DFT results

According to r2SCAN+rVV10, CsRe3Se4Br2 (P21/c) has an electron effective mass m_n* (density of states) of 2.4 m₀, an effective conduction band density of states (300 K) of 9.3e+19 cm⁻³, a CB1–CB2 separation of 0.00 eV, an effective mass of a hole (m*_h) of 3.3 m₀, a hole DOS effective mass of 7.8 m₀ and a N_V (300 K) of 5.5e+20 cm⁻³. According to r2SCAN+U, NiLi5Si2O8 (C2) has an electron effective mass m_n* (density of states) of 13 m₀, an effective conduction band density of states (300 K) of 1.2e+21 cm⁻³, an energy separation to the next conduction band of the same spin of 0.02 eV, an energy separation to the opposite-spin conduction band minimum of 3.95 eV, an effective mass of a hole (m*_h) of 7.8 m₀ and a hole DOS effective mass of 9.3 m₀. According to r2SCAN+rVV10, PuCsH2Cl8 (P-1) has an electron effective mass m_n* (density of states) of 25 m₀, an effective conduction band density of states (300 K) of 3.1e+21 cm⁻³, an energy separation to the next conduction band of the same spin of 0.23 eV, an effective mass of a hole (m*_h) of 31 m₀, a hole DOS effective mass of 13 m₀ and a N_V (300 K) of 1.2e+21 cm⁻³. At the r²SCAN level, PdGaCrO6 (P42nm) shows an electron effective mass m_n* (density of states) of 1.5 m₀, an effective conduction band density of states (300 K) of 4.8e+19 cm⁻³, an energy separation to the next conduction band of the same spin of 0.78 eV, an effective mass of a hole (m*_h) of 1.4 m₀, a hole DOS effective mass of 3.3 m₀ and a N_V (300 K) of 1.5e+20 cm⁻³. According to r2SCAN+rVV10, TaSr3As3O (Pnma) has an electron effective mass m_n* (density of states) of 1.7 m₀, an effective conduction band density of states (300 K) of 5.6e+19 cm⁻³, a CB1–CB2 separation of 0.00 eV, an effective mass of a hole (m*_h) of 1.0 m₀, a hole DOS effective mass of 1.6 m₀ and a N_V (300 K) of 5.1e+19 cm⁻³. According to r²SCAN, NpHgPb2O8 (Cmmm) has an electron effective mass m_n* (density of states) of 2.7 m₀, an effective conduction band density of states (300 K) of 1.1e+20 cm⁻³, an energy separation to the next conduction band of the same spin of 0.08 eV, an effective mass of a hole (m*_h) of 14 m₀, a hole DOS effective mass of 11 m₀ and a N_V (300 K) of 8.9e+20 cm⁻³. At the r2SCAN+rVV10 level, Tb6Cs2N2Te7 (C2/m) shows an electron effective mass m_n* (density of states) of 0.69 m₀, an effective conduction band density of states (300 K) of 1.4e+19 cm⁻³, a CB1–CB2 separation of 0.19 eV, an effective mass of a hole (m*_h) of 0.36 m₀, a hole DOS effective mass of 0.54 m₀ and a N_V (300 K) of 9.9e+18 cm⁻³. At the r²SCAN level, InTaTeO5(TeO3) (Pca21) shows an electron effective mass m_n* (density of states) of 0.86 m₀, an effective conduction band density of states (300 K) of 2e+19 cm⁻³, a CB1–CB2 separation of 0.14 eV, an effective mass of a hole (m*_h) of 2.2 m₀, a hole DOS effective mass of 2.9 m₀ and a N_V (300 K) of 1.2e+20 cm⁻³. At the r2SCAN+rVV10 level, AlAgLa2Se5 (Cmc21) shows an electron effective mass m_n* (density of states) of 2.1 m₀, an effective conduction band density of states (300 K) of 7.7e+19 cm⁻³, a CB1–CB2 separation of 0.05 eV, an effective mass of a hole (m*_h) of 1.6 m₀, a hole DOS effective mass of 3.9 m₀ and a N_V (300 K) of 1.9e+20 cm⁻³. At the r²SCAN level, NaNpF6 (Fm-3m) shows an electron effective mass m_n* (density of states) of 43 m₀, an effective conduction band density of states (300 K) of 7.1e+21 cm⁻³, an energy separation to the next conduction band of the same spin of 0.00 eV, an energy separation to the opposite-spin conduction band minimum of 0.48 eV, a hole DOS effective mass of 18 m₀ and a N_V (300 K) of 1.9e+21 cm⁻³. At the r2SCAN+rVV10 level, Bi3CeK4S8 (R-3m) shows an electron effective mass m_n* (density of states) of 0.37 m₀, an effective conduction band density of states (300 K) of 5.5e+18 cm⁻³, an energy separation to the next conduction band of the same spin of 0.56 eV, an energy separation to the opposite-spin conduction band minimum of 0.05 eV, a hole DOS effective mass of 18 m₀ and a N_V (300 K) of 1.8e+21 cm⁻³. According to r2SCAN+rVV10, CeI2F (P63/mmc) has an electron effective mass m_n* (density of states) of 19 m₀, an effective conduction band density of states (300 K) of 2.1e+21 cm⁻³, an energy separation to the next conduction band of the same spin of 0.00 eV, a hole DOS effective mass of 27 m₀, a N_V (300 K) of 3.5e+21 cm⁻³ and a ΔE to next VB (same spin) of 0.00 eV. According to r²SCAN, RePmCaN4 (P21/m) has an electron effective mass m_n* (density of states) of 1.6 m₀, an effective conduction band density of states (300 K) of 4.9e+19 cm⁻³, a CB1–CB2 separation of 0.55 eV, an effective mass of a hole (m*_h) of 1.4 m₀, a hole DOS effective mass of 3.2 m₀ and a N_V (300 K) of 1.4e+20 cm⁻³. At the r2SCAN+rVV10 level, Ca2CdUS6 (R3) shows an electron effective mass m_n* (density of states) of 39 m₀, an effective conduction band density of states (300 K) of 6.1e+21 cm⁻³, a CB1–CB2 separation of 0.16 eV, an effective mass of a hole (m*_h) of 3.7 m₀, a hole DOS effective mass of 10 m₀ and a N_V (300 K) of 8.1e+20 cm⁻³. According to r2SCAN+U, CrFeMnO4 (P4122) has an electron effective mass m_n* (density of states) of 13 m₀, an effective conduction band density of states (300 K) of 1.1e+21 cm⁻³, an energy separation to the next conduction band of the same spin of 0.00 eV, an energy separation to the opposite-spin conduction band minimum of 1.69 eV, an effective mass of a hole (m*_h) of 5.5 m₀ and a hole DOS effective mass of 6.4 m₀. According to r2SCAN+rVV10, ZrSc2Cs2S6 (C2/m) has an electron effective mass m_n* (density of states) of 1.4 m₀, an effective conduction band density of states (300 K) of 4.3e+19 cm⁻³, a CB1–CB2 separation of 0.35 eV, an effective mass of a hole (m*_h) of 0.71 m₀, a hole DOS effective mass of 2.0 m₀ and a N_V (300 K) of 7.3e+19 cm⁻³. At the r2SCAN+rVV10 level, PaSc2Cs2Se6 (C2/m) shows an electron effective mass m_n* (density of states) of 1.5 m₀, an effective conduction band density of states (300 K) of 4.7e+19 cm⁻³, an energy separation to the next conduction band of the same spin of 0.10 eV, an energy separation to the opposite-spin conduction band minimum of 0.08 eV, a hole DOS effective mass of 13 m₀ and a N_V (300 K) of 1.2e+21 cm⁻³. According to r²SCAN, Lu3AlO6 (Cmc21) has an electron effective mass m_n* (density of states) of 0.42 m₀, an effective conduction band density of states (300 K) of 6.7e+18 cm⁻³, a CB1–CB2 separation of 0.74 eV, an effective mass of a hole (m*_h) of 2.3 m₀, a hole DOS effective mass of 5.0 m₀ and a N_V (300 K) of 2.8e+20 cm⁻³. At the r²SCAN level, NaCr2CmO8 (I-4m2) shows an electron effective mass m_n* (density of states) of 1.3 m₀, an effective conduction band density of states (300 K) of 3.6e+19 cm⁻³, an energy separation to the next conduction band of the same spin of 0.29 eV, an effective mass of a hole (m*_h) of 9.8 m₀, a hole DOS effective mass of 16 m₀ and a N_V (300 K) of 1.7e+21 cm⁻³. According to r2SCAN+U+rVV10, C6H18Mn2O16 (P-1) has an electron effective mass m_n* (density of states) of 9.6 m₀, an effective conduction band density of states (300 K) of 7.4e+20 cm⁻³, an energy separation to the next conduction band of the same spin of 0.23 eV, an energy separation to the opposite-spin conduction band minimum of 0.00 eV, an effective mass of a hole (m*_h) of 13 m₀ and a hole DOS effective mass of 7.5 m₀. At the r²SCAN level, Pb3TeO6 (R-3) shows an electron effective mass m_n* (density of states) of 1.7 m₀, an effective conduction band density of states (300 K) of 5.3e+19 cm⁻³, a CB1–CB2 separation of 0.45 eV, an effective mass of a hole (m*_h) of 1.8 m₀, a hole DOS effective mass of 5.6 m₀ and a N_V (300 K) of 3.3e+20 cm⁻³. According to r2SCAN+rVV10, Sn2In2CsCl7 (Imm2) has an electron effective mass m_n* (density of states) of 2.0 m₀, an effective conduction band density of states (300 K) of 7.1e+19 cm⁻³, a CB1–CB2 separation of 0.02 eV, an effective mass of a hole (m*_h) of 0.65 m₀, a hole DOS effective mass of 1.7 m₀ and a N_V (300 K) of 5.5e+19 cm⁻³. According to r²SCAN, Ti5PtBa6O18 (P3m1) has an electron effective mass m_n* (density of states) of 7.4 m₀, an effective conduction band density of states (300 K) of 5.1e+20 cm⁻³, a CB1–CB2 separation of 0.03 eV, an effective mass of a hole (m*_h) of 5.1 m₀, a hole DOS effective mass of 10 m₀ and a N_V (300 K) of 8.2e+20 cm⁻³. According to r2SCAN+rVV10, Ga2InAg3Se6 (I-4) has an electron effective mass m_n* (density of states) of 0.092 m₀, an effective conduction band density of states (300 K) of 7e+17 cm⁻³, a CB1–CB2 separation of 1.52 eV, an effective mass of a hole (m*_h) of 0.63 m₀, a hole DOS effective mass of 0.76 m₀ and a N_V (300 K) of 1.7e+19 cm⁻³. According to r²SCAN, Ga2Ca3P4 (Pnnm) has an electron effective mass m_n* (density of states) of 0.76 m₀, an effective conduction band density of states (300 K) of 1.7e+19 cm⁻³, a CB1–CB2 separation of 0.00 eV, an effective mass of a hole (m*_h) of 0.49 m₀, a hole DOS effective mass of 0.73 m₀ and a N_V (300 K) of 1.6e+19 cm⁻³. According to r²SCAN, CdMgGe2O6 (C2/c) has an electron effective mass m_n* (density of states) of 0.32 m₀, an effective conduction band density of states (300 K) of 4.6e+18 cm⁻³, a CB1–CB2 separation of 2.61 eV, an effective mass of a hole (m*_h) of 2.7 m₀, a hole DOS effective mass of 3.6 m₀ and a N_V (300 K) of 1.7e+20 cm⁻³. At the r2SCAN+rVV10 level, C6H4BO2Cl (C2/c) shows an electron effective mass m_n* (density of states) of 3.6 m₀, an effective conduction band density of states (300 K) of 1.7e+20 cm⁻³, a CB1–CB2 separation of 0.06 eV, an effective mass of a hole (m*_h) of 2.9 m₀, a hole DOS effective mass of 5.5 m₀ and a N_V (300 K) of 3.3e+20 cm⁻³. According to r²SCAN, Li2PO2N (Cmc21) has an electron effective mass m_n* (density of states) of 0.59 m₀, an effective conduction band density of states (300 K) of 1.1e+19 cm⁻³, a CB1–CB2 separation of 0.99 eV, an effective mass of a hole (m*_h) of 11 m₀, a hole DOS effective mass of 15 m₀ and a N_V (300 K) of 1.4e+21 cm⁻³. At the r²SCAN level, Cs2KTmF6 (Fm-3m) shows an electron effective mass m_n* (density of states) of 0.47 m₀, an effective conduction band density of states (300 K) of 8.2e+18 cm⁻³, a CB1–CB2 separation of 1.08 eV, an effective mass of a hole (m*_h) of 12 m₀, a hole DOS effective mass of 31 m₀ and a N_V (300 K) of 4.3e+21 cm⁻³. According to r2SCAN+rVV10, ThCeCa2As4 (P2/m) has an electron effective mass m_n* (density of states) of 12 m₀, an effective conduction band density of states (300 K) of 1e+21 cm⁻³, a CB1–CB2 separation of 0.04 eV, an effective mass of a hole (m*_h) of 1.0 m₀, a hole DOS effective mass of 1.5 m₀ and a N_V (300 K) of 4.5e+19 cm⁻³. At the r2SCAN+rVV10 level, TcNaCsO4 (I-4) shows an electron effective mass m_n* (density of states) of 27 m₀, an effective conduction band density of states (300 K) of 3.5e+21 cm⁻³, an energy separation to the next conduction band of the same spin of 0.36 eV, a hole DOS effective mass of 22 m₀ and a N_V (300 K) of 2.6e+21 cm⁻³. At the r2SCAN+rVV10 level, Ba5As2O2 (Fmmm) shows an electron effective mass m_n* (density of states) of 0.33 m₀, an effective conduction band density of states (300 K) of 4.8e+18 cm⁻³, a CB1–CB2 separation of 0.22 eV, an effective mass of a hole (m*_h) of 0.88 m₀, a hole DOS effective mass of 2.2 m₀ and a N_V (300 K) of 8.3e+19 cm⁻³.